Calculated properties

Within r2SCAN+rVV10, Ba5SnS6 (C2/m, #12) is found to have an energy of formation of -2.09 eV/atom.

Within r2SCAN+rVV10, bismuth telluride (Bi2Te3) (R-3c, #167) is found to have an energy of formation of -0.16 eV/atom. As measured, Bi2Te3 (R-3m) has a formation enthalpy of -18.75 kcal/mol (298 K, thermochemical measurement).

Within LDA, V3Cu4 (P6/mmm) is found to have an energy of formation of 0.23 eV/atom.

C13H7Cl3O3 (P-1, #2) was studied in r2SCAN+rVV10, where its energy of formation equals -0.23 eV/atom.